First-principles data

We ran GFN1-xTB (tight binding) on Al₅GaAs₆ in Pmm2, No. 25 and found that its cell volume V is 264.6 Å³ and its number of atoms in the cell is 12.

We ran optB86b-vdW on Ni₂TiSi₂ in I4/mmm, No. 139 and found that its unit cell volume (10 atoms) is 128.7 Å³.

When RuSn₂TiBa₄O₁₂ in R-3m, No. 166 is calculated with MACE-MPA-0+D3(BJ) (machine-learned potential), the cell volume (hexagonal axes, 60 atoms) is 861.3 Å³ and the volume per atom is 14.36 Å³.

We ran r2SCAN on AgNbHfMg in P4mm, No. 99 and found that its volume of the unit cell is 76.28 Å³ and its number of formula units Z is 1.